Calculated properties

With r2SCAN, we obtain for trigonal AlNaS$_{2}$ (space group P-3m1) a formation enthalpy of -1.39 eV per atom.